Calculated properties

compound	symmetry	method	remark	formation energy [eV/atom]	experiment
intermetallic W2Re	Cmmm, No. 65	DFT (PBEsol)	-	0.06	-
Al2Ti3O5 (aluminum titanium oxide)	C2/m, No. 12	r²SCAN+U	-	-2.48	-
intermetallic Sr4TlSn3	Pmm2, No. 25	DFT (r2SCAN)	-	-0.74	-
intermetallic La10CuAu	I4/mmm, No. 139	rVV10	doubtful: it includes the strain energy of another functional's geometry	-0.15	-
beta-HfB2O5	-	r²SCANh	-	-3.07	-
K4CePu3S8 (potassium cerium plutonium sulfide)	R-3m, No. 166	r²SCAN+rVV10	-	-2.02	-
Y12Ni6Au	Im-3	DFT (r2SCAN)	-	-0.33	-
Cr2N (chromium nitride)	P4_2/mnm, No. 136	PET-OMat-S (machine-learned potential)	-	-0.35	Cr2N (P-31m): formation enthalpy = -114.7 kJ/mol (298 K)
RbAuS2 (rubidium gold sulfide)	P4/mbm, No. 127	DFT (PBEsol)	-	-0.60	-
Na2NiPd2O6 (sodium nickel palladium oxide)	C2/m, No. 12	r²SCAN+U	-	-1.17	-
Sc4PS4	I4/m, No. 87	MACE-MPA-0 (machine-learned potential)	-	-1.79	-
orthorhombic MoF6	-	r²SCAN+rVV10	-	-2.71	-
Ba4Ga6O12S	I-43m, No. 217	DFT (r2SCAN)	-	-2.43	-
Mg2Zn3SeS4	I-4m2	DFT (r2SCAN)	-	-1.19	-
La2Cd2PdO7	C2	DFT (r2SCAN)	-	-2.06	-
intermetallic CsNaInBi	R3m, No. 160	DFT (PBEsol)	-	-0.24	-